Calculated properties

crystal  symmetry  theory  result
magnesium boronitride  P4/mmm, #123  LDA  volume of the unit cell 72.13 Å³; number of atoms in the cell 7; volume per atom 10.30 Å³
zinc metatitanate  R3̄c, #167  r²SCAN  volume of the unit cell (hexagonal axes) 306.9 Å³; number of formula units Z 6
Cl1 F3 Li4  Pm3̄m, #221  PET-OMAD-S (machine-learned potential)  volume of the unit cell 84.65 Å³; number of formula units Z 1; volume per atom 10.58 Å³
Ge4 La3 Ru4  I4̄3m, #217  r²SCAN  volume of the unit cell (22 atoms) 450.3 Å³
Al4 Ni1  I4/m, #87  LDA  volume of the unit cell (Z = 2) 139.2 Å³
Mg1 Ru1 Sn1 Ti1  F4̄3m, #216  r²SCAN  volume of the unit cell (Z = 4) 263.5 Å³
K1 La1 O6 Ti1 Zr1  P2/m, #10  PBE  volume of the unit cell (Z = 1) 132.7 Å³
Pb1 Si6 Sn1  R3m, #160  PBEsol  volume of the unit cell (hexagonal axes, Z = 3) 566.1 Å³; volume per atom 23.59 Å³
Ag2 Cd1 S1 Se3 Si1  P1, #1  r²SCAN  volume of the unit cell 197.8 Å³; number of formula units Z 1; volume per atom 24.72 Å³
C15 ScIr₂  Fd3̄m, #227  PBE  volume of the unit cell 404.6 Å³; number of formula units Z 8
Al1 In3 P4  R3m, #160  PET-OMat-S (machine-learned potential)  volume of the unit cell (hexagonal axes) 598.5 Å³; number of formula units Z 3
thallous sulfide  P31m, #157  r2SCAN+rVV10  volume of the unit cell (9 atoms) 260.5 Å³; volume per atom 28.94 Å³
K10Nb10V6O45  P-3m1  r2SCAN+rVV10  volume of the unit cell 1032 Å³; number of formula units Z 1
CsRbPtGe  Ama2  r2SCAN+rVV10  volume of the unit cell 554.7 Å³; number of atoms in the cell 16
Mg1 Pb1 Se2  P4/mmm, #123  r²SCAN  volume of the unit cell 102.6 Å³; number of formula units Z 1
Ag1 Cs2 F6 Y1  I4/mmm, #139  LDA  volume of the unit cell 361.2 Å³; number of formula units Z 2
Ca2AsBr  P-6m2  PBE  volume of the unit cell (Z = 1) 134.8 Å³
wurtzite zinc(II) selenide  P6₃mc, #186  PBEsol  volume of the unit cell 89.47 Å³; number of formula units Z 2
Cd1 Mg1 O3 Zn1  P3m1, #156  MACE-MPA-0 (machine-learned potential)  volume of the unit cell (Z = 1) 66.54 Å³; volume per atom 11.09 Å³
Ba3 Hf3 P1 Sb5  Cm, #8  SevenNet-l3i5 (machine-learned potential)  volume of the unit cell 752.0 Å³; number of formula units Z 2
tin(IV) nitride  I4̄3d, #220  PET-MAD-S 1.6 (machine-learned potential)  volume of the unit cell 419.8 Å³; number of atoms in the cell 28
Hf1 N1 Ta1  P31m, #157  PBEsol  volume of the unit cell 125.1 Å³; number of formula units Z 3
half-Heusler MgPtSb  -  r2SCAN+rVV10  volume of the unit cell 246.6 Å³; number of formula units Z 4
Cu2 Nb2 V1  Fmmm, #69  PET-OMAD-S (machine-learned potential)  volume of the unit cell 285.9 Å³; number of atoms in the cell 20
Cd2 Hg2 Se5 Zn1  Cm, #8  Stillinger-Weber (force field)  volume of the unit cell (20 atoms) 536.1 Å³
Hf2 Ni1 O5  P2₁/c, #14  r2SCAN+U  volume of the unit cell (64 atoms) 698.9 Å³
AgCuPt  P3m1  PW91  volume of the unit cell (3 atoms) 45.51 Å³; volume per atom 15.17 Å³
TiPbCSn  P3m1  PBE  volume of the unit cell (8 atoms) 174.0 Å³
Hg2 Pd1 Zn2  R3̄m, #166  PBEsol+SOC  volume of the unit cell (hexagonal axes, Z = 3) 247.6 Å³
C3 Cr1 Hf1 Ta2  R3m, #160  PET-OMat-S (machine-learned potential)  volume of the unit cell (hexagonal axes) 251.5 Å³; number of formula units Z 3
P6 Ru1 V1  P1̄, #2  PBE  volume of the unit cell 253.1 Å³; number of formula units Z 2
Cr1 Cu2 Se4  I4̄2m, #121  r2SCAN+rVV10  volume of the unit cell 305.9 Å³; number of atoms in the cell 14